Simulation summary

| Formula | Symmetry | Functional | Remark | Result |
|---|---|---|---|---|
| tetragonal Zr₃Pd₁₂In | No. 123 | DFT-r2SCAN | - | bulk modulus 178 GPa |
| orthorhombic BeGeN₂ | No. 33 | DFT-r2SCAN | without LO-TO splitting | highest zone-center phonon frequency 823 cm-1 |
| monoclinic NaYSiS₄ | No. 4 | DFT-r2SCAN | - | distance to the next valence band 0.04 eV |
| monoclinic GaHf₆N₃ | No. 11 | DFT-r2SCAN | - | nearest neighbours (Hf–N) 2.18 Å; nearest neighbours (Ga–Hf) 2.71 Å |